* Al₂Ti₆CO (No. 127): r2SCAN unit cell volume 282.4 Å³, number of formula units Z 2
* VCrCd₂O₆ (No. 14): r2SCAN unit cell volume 209.6 Å³, number of atoms in the cell 20